Formula, Space group, Case, Theory, Remark, Calculated Eg^dir [eV], observed
KLaTi₂O₆, "P4/mmm, #123", -, PBE0, -, 4.240, -
normal spinel Mg₂SnO₄, -, at p = 2.5 GPa, HSE03, -, 3.519, -
AgCuHgI4, P222, +2% biaxial strain in the (001) plane, GFN1-xTB (tight binding), -, 2.889, -
lucabindiite (KAs₄O₆Cl), -, -, HSE06@PBE, -, 4.734, -
ordered Mg₀.₅Cd₀.₅Se, "P3m1, #156", -, LDA (VWN), -, 1.160, -
GaBP₂, "P3m1, #156", "+2% (0001) biaxial strain, out-of-plane dimension fixed", DFT-r2SCAN, -, 1.120, -
ordered Ge₀.₅Si₀.₅C, "P-4m2, #115", -, GW (G0W0 from PBEsol), -, 2.610, -
rutile SnO₂, "P4₂/mnm, #136", at p = 6 GPa, DFT-PBE, -, 1.265, "SnO2 (rutile, P42/mnm) at ambient pressure: band gap = 3.5 eV"
zinc-blende GaAs, "F-43m, #216", -, PBE0@PBE, -, 1.937, "band gap = 1.4 eV (cubic, 298 K)"
ordered In₀.₅Ga₀.₅Se, "P-3m1, #164", "+2.4% (0001) biaxial strain, out-of-plane dimension fixed", PBE+D3(BJ), doubtful: the gap is so narrow that the bands may be crossed or inverted, 0.054, -
(001) RbBSe₃ surface, "P2₁/c, #14", film thickness 11.9 Å, DFT-PBE, -, 1.636, -
double perovskite Ba₂MgWO₆, -, -, PBEsol0, -, 5.024, -